formula, space group, theory, remark, result
AgCu2O4, I41/a, r2SCAN, the magnetic order is undecided, maximum on-site magnetic moment 0.38 μ_B; J_s 0.15 T; spin polarization ratio at the Fermi energy (absolute value) 0.00 %; energy of the lowest non-ferromagnetic order relative to the ferromagnetic state 2 meV per magnetic atom
Y2ZrSi2, #127, r2SCAN, -, maximum on-site magnetic moment 0.84 μ_B; J_s 0.00 T; spin polarization ratio at the Fermi energy (absolute value) 0.00 %; energy of the lowest non-ferromagnetic order relative to the ferromagnetic state -31 meV per magnetic atom
PrFeGe3, #107, r2SCAN, 4f moments left out, maximum on-site magnetic moment 1.55 μ_B; J_s 0.13 T; spin polarization ratio at the Fermi energy (absolute value) 8 %; energy of the lowest non-ferromagnetic order relative to the ferromagnetic state 31 meV per magnetic atom
Cu3MoO6, #15, r2SCAN, -, maximum on-site magnetic moment 0.58 μ_B; J_s 0.00 T; energy of the lowest non-ferromagnetic order relative to the ferromagnetic state -54 meV per magnetic atom